Simulation summary

orthorhombic CoPtAgCu (Pmm2), lattice parameters set to CoNiAgCu values by r2SCAN+rVV10 -> net magnetic moment 0.5 μB per atom
rhombohedral LiSbSe2 (R-3m), lattice parameters set to InSbSe2 values by PET-OMat-S (machine-learned potential) -> elastic constant C44 2.76 GPa, Poisson's ratio (Hill average) 0.309, longitudinal speed of sound in a polycrystal 2.459 km/s, transverse speed of sound in a polycrystal 1.292 km/s, elastic Debye temperature 141.5 K
2H-tungsten diselenide, Co(i) defect by HSE06 hybrid DFT -> zero phonon line (hole capture at charge 0) 1.25 eV, relaxation energy (hole capture at charge 0) 0.22 eV, mean phonon energy (hole capture at charge 0) 23 meV, lower bound on the Huang Rhys factor (hole capture at charge 0) 9.8, classical barrier to nonradiative capture (hole capture at charge 0) 1.20 eV, emission peak if radiative (hole capture at charge 0) 1.03 eV
orthorhombic Ag2SnSe2S (Cmc21), F(S) defect, in the growth limit that most favours this defect by r2SCAN+rVV10 with HSE06 band edges -> formation energy with Fermi level at valence band top (charge +1) 0.96 eV, formation energy with Fermi level at valence band top (charge 0) 1.46 eV, formation energy with Fermi level at valence band top (charge -1) 1.59 eV
orthorhombic SrAg2O3 (Pmmn) by r2SCAN meta-GGA -> absorption of a small sphere in water (400 to 700 nm) 35 μm²/μm³, absorption of a small sphere in water (700 to 1350 nm) 0.93 μm²/μm³
Rb2FeF5 (P4/mmm) by DFT (PBEsol) -> formation energy -2.5 eV per atom
diamond-cubic Ge (Fd-3m), Si on Ge's site next to interstitial H by HSE06 hybrid DFT -> binding energy (positive if they attract) (Si_Ge(0) + H_i(+1) → Si_Ge–H_i(+1)) 0.03 eV, binding energy (positive if they attract) (Si_Ge(0) + H_i(-1) → Si_Ge–H_i(-1)) 0.35 eV
monoclinic NiCO4 (P21) by HSE06 hybrid DFT -> sizes of the largest moments within atomic spheres (Ni) 1.71 μB, sizes of the largest moments within atomic spheres (O) 0.58 μB
tetragonal Zr2N (P42/mnm) by r2SCAN meta-GGA -> resistivity at 300 K 27 μΩ cm
monoclinic SnSiF6 (C2/c) by HSE06 hybrid DFT -> calculated least direct gap 6.38 eV, calculated band gap with spin-orbit coupling 6.31 eV, calculated least direct gap with spin-orbit coupling 6.31 eV
monoclinic Ga4SiSe7 (Pc) by r2SCAN+rVV10 shifted to the HSE06 gap -> calculated onset above band gap 0.27 eV, onset of direct absorption at 10 per μm 3.08 eV, direct absorption at 589 nm 0.00 per μm, efficiency of an ideal solar cell 0.5 μm thick by direct absorption 10.9 %
Pd6AuIn (P-6m2) by HSE06 hybrid DFT -> calculated band gap 0.0 eV
trigonal LaGa2Si2 (P-3m1) by PET-OMAD-S (machine-learned potential) (remark: without LO-TO splitting) -> highest zone-center phonon frequency 302 cm⁻¹
P42/nmc HfO2 (101) covered by P-3m1 Ta2C (0001) by r2SCAN+rVV10 with HSE06 band edges (remark: this method failed a lab check: a barrier's change between two metals on one substrate) -> electron barrier 2.06 eV, hole barrier 4.25 eV
La2AgAl7 (P4mm) by r2SCAN meta-GGA -> mean Bader charge (La) 1.38 e, mean Bader charge (Ag) -2.15 e, mean Bader charge (Al) -0.09 e
orthorhombic BaNd2CoO5 (Immm) by r2SCAN+U -> mean Bader charge (Ba) 1.56 e, mean Bader charge (Nd) 2.12 e, mean Bader charge (Co) 1.31 e, mean Bader charge (O) -1.42 e
SrAgGa2Sn (Imm2) by r2SCAN meta-GGA -> formation energy -0.4 eV per atom
orthorhombic RuGa2 (Fddd), P = 3 GPa by PET-MAD-S 1.6 (machine-learned potential) (remark: without LO-TO splitting) -> highest zone-center phonon frequency 287 cm⁻¹
monoclinic Cd32SnSe23S8 (Cm) by HSEsol -> calculated band gap 0.8 eV
orthorhombic Y2TaCo2 (Immm), under biaxial strain of -3% in the (001) plane by SevenNet-0 (machine-learned potential) -> energy relative to the unstrained cell 17.24 meV/atom, mean in-plane stress, positive in tension -4.996 GPa
ZnV2O4 (P1) by r2SCAN+U -> nearest neighbours (V–O) 1.90 Å, nearest neighbours (Zn–O) 1.94 Å
CsRb2Pb2F7 (C2/m) by HSE06 hybrid DFT -> calculated band gap 4.6 eV
tavorite lithium nickel fluorosulfate by r2SCAN+U -> elastic constant (C11) 151 GPa, elastic constant (C12) 54.0 GPa, elastic constant (C13) 41.7 GPa, elastic constant (C22) 136 GPa, elastic constant (C23) 50.3 GPa, elastic constant (C33) 105 GPa
triclinic Be2Al2Si2P5N (P1), -3.6% uniaxial deformation along [100], cell otherwise fixed by DFT (PBEsol) (remark: without LO-TO splitting) -> highest zone-center phonon frequency 718 cm⁻¹